K<sub>2</sub>Mg<sub>3</sub>F<sub>8</sub> (C2/m, #12) by r2SCAN => energy above hull 73 meV/atom, cohesive energy 4.63 eV/atom, density 2.64 g/cm³
α-tetraphosphorus tetrasulfide by r²SCAN+rVV10 => energy above hull 24 meV/atom, cohesive energy 3.47 eV/atom, density 2.26 g/cm³ [observed: density = 2.22 g/cm³ (α)]
BaLaBiO<sub>4</sub> (Imma, #74) by r2SCAN => energy above hull 111 meV/atom, cohesive energy 5.35 eV/atom, density 6.51 g/cm³, formation energy with spin-orbit coupling -2.479 eV/atom
FeTaMoO<sub>6</sub> (P4<sub>2</sub>nm, #102) by r²SCAN+U => energy above hull 51 meV/atom, density 6.94 g/cm³, formation energy with spin-orbit coupling -2.359 eV/atom
CsEuO2 (P63/mmc) by r2SCAN => energy above hull 0.0 meV/atom, cohesive energy 4.60 eV/atom, density 6.80 g/cm³
Sb<sub>2</sub>O<sub>2</sub>(SO<sub>4</sub>) (P2<sub>1</sub>2<sub>1</sub>2, #18) by r²SCAN+rVV10 => energy above hull 0.0 meV/atom, cohesive energy 4.34 eV/atom, density 4.60 g/cm³, formation energy with spin-orbit coupling -1.467 eV/atom [observed: Sb2O2(SO4) (phase not stated): density = 4.89 g/cm³ (298 K)]
CdCoPu<sub>2</sub>O<sub>8</sub> (Cmmm, #65) by r²SCAN+U => energy above hull 127 meV/atom, density 8.37 g/cm³
V<sub>2</sub>CoPt<sub>9</sub> (P4/mmm, #123) by r2SCAN => energy above hull 4 meV/atom, cohesive energy 5.83 eV/atom, density 18.07 g/cm³, formation energy with spin-orbit coupling -0.386 eV/atom